Within r²SCAN, Sc₃MgAl₁₂ [P4/mmm, No. 123] is found to have an elastic tensor component C11 of 176 GPa, an elastic tensor component C12 of 47.9 GPa, an elastic tensor component C13 of 45.5 GPa, an elastic tensor component C33 of 171 GPa, an elastic tensor component C44 of 62.3 GPa and an elastic tensor component C66 of 70.6 GPa.
Ti₂Ni₃Cu₃ [R32, No. 155] was studied in r²SCAN, where its elastic tensor component C11 equals 255 GPa, its elastic tensor component C12 equals 132 GPa, its elastic tensor component C13 equals 146 GPa, its elastic tensor component C33 equals 258 GPa, its elastic tensor component C44 equals 66.0 GPa and its elastic tensor component C14 equals 27.3 GPa.
Within r2SCAN+U, KV(SO₄)₂ [R-3, No. 148] is found to have an elastic tensor component C11 of 95.1 GPa, an elastic tensor component C12 of 9.0 GPa, an elastic tensor component C13 of 15.4 GPa, an elastic tensor component C33 of 22.7 GPa, an elastic tensor component C44 of 26.9 GPa and an elastic tensor component C14 of 9.1 GPa.
Within r²SCAN, PdAgAl2 [P4/mmm] is found to have an elastic tensor component C11 of 168 GPa, an elastic tensor component C12 of 126 GPa, an elastic tensor component C13 of 122 GPa, an elastic tensor component C33 of 158 GPa, an elastic tensor component C44 of 81.2 GPa and an elastic tensor component C66 of 82.1 GPa.
Within r²SCAN, ErNiSi₃ [Cmmm, No. 65] is found to have an elastic tensor component C11 of 255 GPa, an elastic tensor component C12 of 80.9 GPa, an elastic tensor component C13 of 55.3 GPa, an elastic tensor component C22 of 326 GPa, an elastic tensor component C23 of 65.6 GPa and an elastic tensor component C33 of 226 GPa.
SrZn₂N₂ [C2/m, No. 12] was studied in r²SCAN, where its elastic tensor component C44 equals 77.9 GPa, its elastic tensor component C55 equals 71.6 GPa, its elastic tensor component C66 equals 65.4 GPa, its elastic tensor component C15 equals 3.4 GPa, its elastic tensor component C25 equals 8.1 GPa and its elastic tensor component C35 equals 2.3 GPa.
Within r²SCAN, Nd₄Rh₄Ge₃ [C2/c, No. 15] is found to have an elastic tensor component C46 of 9.0 GPa.
Within r²SCAN, Na2Ti3O7 [P21/m] is found to have an elastic tensor component C11 of 128 GPa, an elastic tensor component C12 of 77.0 GPa, an elastic tensor component C13 of 67.1 GPa, an elastic tensor component C22 of 240 GPa, an elastic tensor component C23 of 76.0 GPa and an elastic tensor component C33 of 170 GPa.
Mg2SnN [P63/mmc] was studied in r²SCAN, where its elastic tensor component C11 equals 176 GPa, its elastic tensor component C12 equals 73.4 GPa, its elastic tensor component C13 equals 13.6 GPa, its elastic tensor component C33 equals 130 GPa and its elastic tensor component C44 equals 8.1 GPa.
Sr₂PrSbO₆ [P2₁/c, No. 14] was studied in r²SCAN, where its elastic tensor component C11 equals 207 GPa, its elastic tensor component C12 equals 116 GPa, its elastic tensor component C13 equals 78.5 GPa, its elastic tensor component C22 equals 220 GPa, its elastic tensor component C23 equals 73.7 GPa and its elastic tensor component C33 equals 243 GPa.
Mg2Rh2Ge [P4/mbm] was studied in r²SCAN, where its elastic tensor component C11 equals 203 GPa, its elastic tensor component C12 equals 159 GPa, its elastic tensor component C13 equals 66.9 GPa, its elastic tensor component C33 equals 151 GPa, its elastic tensor component C44 equals 44.5 GPa and its elastic tensor component C66 equals 79.7 GPa.
Th₃Pt₄ [R-3, No. 148] was studied in r²SCAN, where its elastic tensor component C11 equals 163 GPa, its elastic tensor component C12 equals 115 GPa, its elastic tensor component C13 equals 122 GPa, its elastic tensor component C33 equals 183 GPa, its elastic tensor component C44 equals 35.5 GPa and its elastic tensor component C14 equals 2.6 GPa.
Tb₆Ni₂Ga [Immm, No. 71] was studied in r²SCAN, where its elastic tensor component C11 equals 88.5 GPa, its elastic tensor component C12 equals 38.3 GPa, its elastic tensor component C13 equals 52.2 GPa, its elastic tensor component C22 equals 94.7 GPa, its elastic tensor component C23 equals 39.4 GPa and its elastic tensor component C33 equals 95.3 GPa.
Within r²SCAN, Sc₃MgAl₂ [P4/mmm, No. 123] is found to have an elastic tensor component C11 of 91.8 GPa, an elastic tensor component C12 of 57.1 GPa, an elastic tensor component C13 of 60.7 GPa, an elastic tensor component C33 of 84.3 GPa, an elastic tensor component C44 of 84.7 GPa and an elastic tensor component C66 of 76.0 GPa.
sillenite-type Bi₁₂O₁₆(PO₄) was studied in r²SCAN, where its elastic tensor component C11 equals 107 GPa, its elastic tensor component C12 equals 32.2 GPa and its elastic tensor component C44 equals 25.0 GPa.
Within r2SCAN+rVV10, La₅BiAs₄ [I4/mmm, No. 139] is found to have an elastic tensor component C11 of 117 GPa, an elastic tensor component C12 of 59.8 GPa, an elastic tensor component C13 of 21.8 GPa, an elastic tensor component C33 of 159 GPa, an elastic tensor component C44 of 28.7 GPa and an elastic tensor component C66 of 67.8 GPa.
Hf₄CoNiAs₂ [Pm, No. 6] was studied in r²SCAN, where its elastic tensor component C46 equals 11.7 GPa.
Within r²SCAN, SrGa₂(P₂O₇)₂ [P-1, No. 2] is found to have an elastic tensor component C11 of 179 GPa, an elastic tensor component C12 of 54.5 GPa, an elastic tensor component C13 of 51.9 GPa, an elastic tensor component C22 of 208 GPa, an elastic tensor component C23 of 54.5 GPa and an elastic tensor component C33 of 132 GPa.
Within r²SCAN, CeZnGa [P6₃/mmc, No. 194] is found to have an elastic tensor component C11 of 154 GPa, an elastic tensor component C12 of 29.4 GPa, an elastic tensor component C13 of 38.7 GPa, an elastic tensor component C33 of 71.8 GPa and an elastic tensor component C44 of 56.9 GPa.
BaCu₂GeS₄ [P3₁21, No. 152] was studied in r²SCAN, where its elastic tensor component C11 equals 107 GPa, its elastic tensor component C12 equals 38.6 GPa, its elastic tensor component C13 equals 42.1 GPa, its elastic tensor component C33 equals 109 GPa, its elastic tensor component C44 equals 34.0 GPa and its elastic tensor component C14 equals 0.2 GPa.
C₆H₁₄O₂S₂ [P-1, No. 2] was studied in r2SCAN+rVV10, where its elastic tensor component C24 equals 10.6 GPa, its elastic tensor component C25 equals 0.4 GPa, its elastic tensor component C26 equals 3.2 GPa, its elastic tensor component C34 equals 5.6 GPa, its elastic tensor component C35 equals -0.4 GPa and its elastic tensor component C36 equals -0.8 GPa.
Within r²SCAN, ScTiGa6 [P4/mmm] is found to have an elastic tensor component C11 of 131 GPa, an elastic tensor component C12 of 84.5 GPa, an elastic tensor component C13 of 66.1 GPa, an elastic tensor component C33 of 154 GPa, an elastic tensor component C44 of 28.1 GPa and an elastic tensor component C66 of 42.5 GPa.
Within r²SCAN, Ba2ScIrO6 [Fm-3m] is found to have an elastic tensor component C11 of 300 GPa, an elastic tensor component C12 of 96.7 GPa and an elastic tensor component C44 of 87.6 GPa.
Within r²SCAN, cubic terbium dihydride is found to have an elastic tensor component C11 of 138 GPa, an elastic tensor component C12 of 61.5 GPa and an elastic tensor component C44 of 74.5 GPa.
Within r²SCAN, Ba2Mg2As2O [C2/m] is found to have an elastic tensor component C44 of 31.2 GPa, an elastic tensor component C55 of 37.9 GPa, an elastic tensor component C66 of 33.8 GPa, an elastic tensor component C15 of -0.5 GPa, an elastic tensor component C25 of 10.7 GPa and an elastic tensor component C35 of 0.4 GPa.
Within r²SCAN, Ti₂Mn₃Si [P6₃/mmc, No. 194] is found to have an elastic tensor component C11 of 255 GPa, an elastic tensor component C12 of 40.8 GPa, an elastic tensor component C13 of 25.8 GPa, an elastic tensor component C33 of 269 GPa and an elastic tensor component C44 of 95.2 GPa.
Within r2SCAN+rVV10, C₁₄H₂₀CoN₁₈S₂ [P-1, No. 2] is found to have an elastic tensor component C24 of -3.4 GPa, an elastic tensor component C25 of -0.3 GPa, an elastic tensor component C26 of -1.5 GPa, an elastic tensor component C34 of -4.0 GPa, an elastic tensor component C35 of 3.0 GPa and an elastic tensor component C36 of -6.8 GPa.
Hf4NiPt3 [Pm] was studied in r²SCAN, where its elastic tensor component C44 equals 79.8 GPa, its elastic tensor component C55 equals 35.5 GPa, its elastic tensor component C66 equals 85.3 GPa, its elastic tensor component C15 equals -1.6 GPa, its elastic tensor component C25 equals 3.9 GPa and its elastic tensor component C35 equals -5.5 GPa.
HfPdAg [Cmcm, No. 63] was studied in r²SCAN, where its elastic tensor component C11 equals 282 GPa, its elastic tensor component C12 equals 111 GPa, its elastic tensor component C13 equals 64.6 GPa, its elastic tensor component C22 equals 252 GPa, its elastic tensor component C23 equals 106 GPa and its elastic tensor component C33 equals 289 GPa.
Ba2SrPd9 [R-3m] was studied in r²SCAN, where its elastic tensor component C11 equals 136 GPa, its elastic tensor component C12 equals 79.6 GPa, its elastic tensor component C13 equals 70.6 GPa, its elastic tensor component C33 equals 147 GPa, its elastic tensor component C44 equals 33.1 GPa and its elastic tensor component C14 equals 7.3 GPa.
Within r2SCAN+U+rVV10, NiRh₂F₁₂ [P-1, No. 2] is found to have an elastic tensor component C11 of 58.4 GPa, an elastic tensor component C12 of 18.1 GPa, an elastic tensor component C13 of 13.8 GPa, an elastic tensor component C22 of 73.0 GPa, an elastic tensor component C23 of 20.5 GPa and an elastic tensor component C33 of 48.5 GPa.
Nb2Co2InSb [I-42d] was studied in r²SCAN, where its elastic tensor component C11 equals 313 GPa, its elastic tensor component C12 equals 93.4 GPa, its elastic tensor component C13 equals 94.5 GPa, its elastic tensor component C33 equals 312 GPa, its elastic tensor component C44 equals 68.5 GPa and its elastic tensor component C66 equals 69.0 GPa.